Calculated properties

Calculations on AuPt4 (space group R-3m, rhombohedral) with r²SCAN yield a states at the Fermi level per eV per atom of its element (Pt 5d) of 1.70 and a states at the Fermi level per eV per atom of its element (Au 5d) of 0.24. With r²SCAN, we obtain for Ga7Ag2Pd2 (space group C2/m, monoclinic) a states at the Fermi level per eV per atom of its element (Pd 4d) of 0.20, a states at the Fermi level per eV per atom of its element (Ag 4d) of 0.056, a states at the Fermi level per eV per atom of its element (Ga 4s) of 0.11 and a states at the Fermi level per eV per atom of its element (Ga 4p) of 0.21. With r²SCAN, we obtain for Mn2La3C6 (space group P63/m, hexagonal) a states at the Fermi level per eV per atom of its element (La 5d) of 0.039, a states at the Fermi level per eV per atom of its element (La 4f) of 0.010, a states at the Fermi level per eV per atom of its element (Mn 3d) of 0.053 and a states at the Fermi level per eV per atom of its element (C 2p) of 0.021. Calculations on InPt3La2Si4 (space group P-4m2, tetragonal) with r²SCAN yield a states at the Fermi level per eV per atom of its element (La 5d) of 0.43, a states at the Fermi level per eV per atom of its element (La 4f) of 0.089, a states at the Fermi level per eV per atom of its element (Pt 5d) of 0.17, a states at the Fermi level per eV per atom of its element (In 5s) of 0.043, a states at the Fermi level per eV per atom of its element (In 5p) of 0.12 and a states at the Fermi level per eV per atom of its element (Si 3p) of 0.22. Calculations on Fe5Ag3Sr6O10Se4 (space group C222, orthorhombic) with r²SCAN yield a states at the Fermi level per eV per atom of its element (Ag 4d) of 0.024, a states at the Fermi level per eV per atom of its element (Sr 4d) of 0.027, a states at the Fermi level per eV per atom of its element (Fe 3d) of 1.44, a states at the Fermi level per eV per atom of its element (O 2p) of 0.074 and a states at the Fermi level per eV per atom of its element (Se 4p) of 0.041. Calculations on SnGaAu2Ca (space group P4/nmm, tetragonal) with r²SCAN yield a states at the Fermi level per eV per atom of its element (Ca 3d) of 0.37, a states at the Fermi level per eV per atom of its element (Au 5d) of 0.11, a states at the Fermi level per eV per atom of its element (Ga 4s) of 0.065, a states at the Fermi level per eV per atom of its element (Ga 4p) of 0.59, a states at the Fermi level per eV per atom of its element (Sn 5s) of 0.12 and a states at the Fermi level per eV per atom of its element (Sn 5p) of 0.38. With r²SCAN, we obtain for Al8Mn4Sm (space group I4/mmm, tetragonal) a states at the Fermi level per eV per atom of its element (Sm 5d) of 0.30, a states at the Fermi level per eV per atom of its element (Mn 3d) of 0.53 and a states at the Fermi level per eV per atom of its element (Al 3p) of 0.13. With r²SCAN, we obtain for AgNi2La2 (space group P4/mbm, tetragonal) a states at the Fermi level per eV per atom of its element (La 5d) of 1.02, a states at the Fermi level per eV per atom of its element (La 4f) of 0.088, a states at the Fermi level per eV per atom of its element (Ni 3d) of 0.40 and a states at the Fermi level per eV per atom of its element (Ag 4d) of 0.052.